First-principles data

potassium orthotungstate [Fd-3m]
functional: PBEsol
cell volume (56 atoms): 973.2 Å³

calcium magnesium selenide Ca<sub>3</sub>MgSe<sub>4</sub> [Imm2]
functional: PBEsol
cell volume: 468.9 Å³
number of atoms in the cell: 16

intermetallic Pt<sub>7</sub>Ag [Fm-3m]
functional: r2SCAN
cell volume (32 atoms): 493.4 Å³
volume per atom: 15.42 Å³

Ni2GeSi [Pmc21]
functional: r2SCAN
cell volume: 100.8 Å³
number of formula units Z: 2

strontium calcium lithium nitride SrCa<sub>2</sub>LiN [P4/mmm]
functional: PET-OMAD-S (machine-learned potential)
cell volume: 128.6 Å³
number of formula units Z: 1

lanthanum zinc sulfide La<sub>2</sub>ZnS<sub>4</sub> [P2<sub>1</sub>/m]
functional: r2SCAN+rVV10
cell volume: 654.6 Å³
number of formula units Z: 4

PTe [I4/mmm]
functional: PET-OMat-S (machine-learned potential)
cell volume: 207.8 Å³
number of atoms in the cell: 8

yttrium scandium rhodium silicide Y<sub>3</sub>Sc<sub>3</sub>RhSi<sub>2</sub> [P-62m]
functional: WC
cell volume: 196.7 Å³
number of formula units Z: 1

PbSnO3 [P4mm]
functional: rev-vdW-DF2
cell volume: 69.94 Å³
number of atoms in the cell: 5
volume per atom: 13.99 Å³

gold tantalum oxide AuTaO<sub>3</sub> [P2/m]
functional: r2SCAN+rVV10
cell volume (5 atoms): 71.30 Å³

TiMoN [P4/nmm]
functional: MS-B86bl
cell volume (6 atoms): 71.12 Å³

Rb2TlTb3S6 [C2/m]
functional: MACE-MPA-0+D3(BJ) (machine-learned potential)
cell volume (Z = 2): 636.1 Å³

ZnAlAsTe [R3m]
functional: PBEsol
cell volume (hexagonal axes): 302.6 Å³
number of formula units Z: 3

tin zirconium bromide SnZrBr<sub>6</sub> [R-3]
functional: r2SCAN
cell volume (hexagonal axes): 786.3 Å³
number of atoms in the cell: 24
volume per atom: 32.76 Å³

barium nickel vanadium oxide Ba<sub>2</sub>NiVO<sub>6</sub> [Fm-3m]
functional: PBE+U
cell volume (Z = 4): 518.4 Å³
volume per atom: 12.96 Å³

CsKO<sub>2</sub>Cl [Cm]
functional: SevenNet-0 (machine-learned potential)
cell volume (10 atoms): 290.2 Å³